First-principles data

Q: What does r²SCAN+rVV10 give for C11H10BrN3O [P-1, triclinic]?
A: The ΔEf is -0.04 eV atom⁻¹.

Q: What does PBEsol give for TaMoGa [I4mm, tetragonal]?
A: The ΔEf is -0.19 eV atom⁻¹.

Q: What does r²SCAN+rVV10 give for C17H15IO2S [P-1, triclinic]?
A: The ΔEf is -0.08 eV atom⁻¹.

Task: estimate the r2SCAN result for CsAgCuTaTe4 [Pma2, orthorhombic].
Answer: ΔEf -0.56 eV atom⁻¹

Q: What does PBEsol give for SrAs2Se4 [P1, triclinic]?
A: The ΔEf is -0.59 eV atom⁻¹.

Q: What does r²SCAN+U+rVV10 give for MoC3OS2Cl7 [Pc]?
A: The ΔEf is -0.51 eV atom⁻¹.

Task: estimate the r2SCAN result for Sr3Ga2Se6 [I4/mmm, tetragonal].
Answer: ΔEf -1.43 eV atom⁻¹

Task: estimate the r2SCAN result for Mn2FeRh9 [P4/mmm].
Answer: ΔEf -0.19 eV atom⁻¹

Task: estimate the r2SCAN result for Y2Hf3N6 [C2/m, monoclinic].
Answer: ΔEf -1.91 eV atom⁻¹

Q: What does HSE06+D3 give for ordered In0.5Al0.5P [I-42d, tetragonal]?
A: The ΔEf is -0.49 eV atom⁻¹.

Task: estimate the r²SCAN+D3(BJ) result for H2InBr5 [P1, triclinic].
Answer: ΔEf -0.76 eV atom⁻¹

Task: estimate the r²SCAN+rVV10 result for ordered Rb0.5Li0.5CeSe2 [Cmcm, orthorhombic].
Answer: ΔEf -1.97 eV atom⁻¹

Task: estimate the r2SCAN result for ZrNi2Si2 [I4/mmm, tetragonal].
Answer: ΔEf -0.84 eV atom⁻¹

Task: estimate the WC result for NaTlBa2Br6 [R3, rhombohedral].
Answer: ΔEf -1.99 eV atom⁻¹

Task: estimate the r2SCAN result for CrFe5 [Cmmm, orthorhombic].
Answer: ΔEf 0.07 eV atom⁻¹

Q: What does r²SCAN+U give for CoSnO3 [R3c]?
A: The ΔEf is -1.66 eV atom⁻¹.

Q: What does SevenNet-0 (machine-learned potential) give for Pt6InSi [P4/mmm, tetragonal]?
A: The ΔEf is -0.38 eV atom⁻¹.

Task: estimate the r2SCAN result for ordered Hg0.25Cd0.75S0.5Te0.5 [P3m1, trigonal].
Answer: ΔEf -0.53 eV atom⁻¹

Q: What does r2SCAN give for Li4HfGeO6 [C2]?
A: The ΔEf is -2.52 eV atom⁻¹.

Q: What does r2SCAN give for YRh2Al9 [I41/amd]?
A: The ΔEf is -0.59 eV atom⁻¹.

Task: estimate the r²SCAN+rVV10 result for ordered Ba0.5Sr0.5Sb [Cm, monoclinic].
Answer: ΔEf -1.12 eV atom⁻¹

Task: estimate the PBEsol result for marcasite-type PtBi2.
Answer: ΔEf -0.24 eV atom⁻¹

Q: What does r²SCAN+U+rVV10 give for Mg2VCl6 [C2/m, monoclinic]?
A: The ΔEf is -1.98 eV atom⁻¹.

Task: estimate the r2SCAN result for LiPd2Ag2 [P63/mmc].
Answer: ΔEf -0.18 eV atom⁻¹

Q: What does r2SCAN give for Ba2Ag3In4Ga [P-4m2]?
A: The ΔEf is -0.39 eV atom⁻¹.

Task: estimate the r2SCAN result for LiBH4 [Pnma, orthorhombic].
Answer: ΔEf -0.37 eV atom⁻¹
As measured, it has a formation enthalpy of -190.8 kJ/mol (298 K).

Task: estimate the r2SCAN result for AuPAs [P213, cubic].
Answer: ΔEf 0.02 eV atom⁻¹

Q: What does r²SCAN+U give for Rb3Li2VF9 [C2/m, monoclinic]?
A: The ΔEf is -3.12 eV atom⁻¹.

Task: estimate the r²SCAN+rVV10 result for SrY4Ga5 [Cmcm, orthorhombic].
Answer: ΔEf -0.70 eV atom⁻¹

Q: What does PBEsol give for LiCu2Pd2In [P-4m2, tetragonal] (2/2 superlattice)?
A: The ΔEf is -0.21 eV atom⁻¹.

Task: estimate the r2SCAN result for PbCu2O4 [P42/mmc].
Answer: ΔEf -0.68 eV atom⁻¹

Q: What does r2SCAN give for Hf2Rh3In [P-3m1, trigonal]?
A: The ΔEf is -0.86 eV atom⁻¹.